Compound  Space group  Case  Theory  Remark  Magnetization M [μ_B/atom]
CrMoO4  I41md  -  r²SCAN+U  -  0.7
YZnGaO4  P31m  -  r2SCAN meta-GGA  -  0.0
Ni8Pt  I4/mmm  -  r2SCAN meta-GGA  -  0.7
Li3Ni4CrO8  C2/m  -  r²SCAN+U  -  0.3
FeNi2Co9N3  P-3m1  -  DFT (PBEsol)  -  1.1
LiCa7Mg16F48  P1  -  r²SCAN0  the magnetic order is undecided  0.0
CoAl3(11-20) surface  P-3m1  8.4 Å thick layer  r2SCAN meta-GGA  -  0.2
Gd(SH)3  P63/m  -  r2SCAN meta-GGA  -  1.0
Sr3LaMn2W2O12  P21  -  r²SCAN+U  -  0.0
VSn2S2Se4  P3m1  -  rVV10+SOC  -  0.1
Sr2Cr3As2O2  I-4m2  -2% biaxial strain in the (001) plane  HSEsol  -  0.4
delta′-SrSiO3  P21/c  -  r2SCAN meta-GGA  -  0.0
MnAl2  P4/mmm  -  DFT-LDA  -  0.0
Ta5H4S2  I4/mmm  -  r2SCAN meta-GGA  -  0.0
MnOs  Pmma  -  r2SCAN meta-GGA  -  0.0
Ni9Pt2Cu  P4/mmm  -  r2SCAN meta-GGA  -  0.6
Sc6Cu2In  Immm  -  r2SCAN meta-GGA  -  0.1
FePd2Se2  Ibam  ε_[010] = -2.4%, uniaxial  EV93  -  0.1
Al8C5S2  R-3m  -  HSE06+D3  -  0.0
Zr3Ti2Mn3  P6mm  -  r2SCAN meta-GGA  the magnetic order is undecided  0.1
SrFe2B6  Immm  -  r2SCAN meta-GGA  -  0.0
Y2MnSe4  Fd-3m  -  r²SCAN+rVV10  -  0.0
C16H30NiO6  P-1  -  r²SCAN+rVV10  -  0.0
BeGa2GeN4  Pmn21  -  r2SCAN meta-GGA  -  0.0